Calculated properties

Crystal	Symmetry	Functional	Energy above the ground-state hull [meV/atom]	Crystallographic density Dx [g cm⁻³]
WO(PO4)	Fddd	r²SCAN+U	77	5.56